With r2SCAN+rVV10, we obtain for Cl4InLi (C2/m) a layer electron affinity of 4.20 eV, a layer thickness between outermost nuclei of 2.93 Å, a layer strain when freed of 0.0 %, a layer spacing in the crystal of 5.84 Å and a shortest contact between layers of 3.65 Å.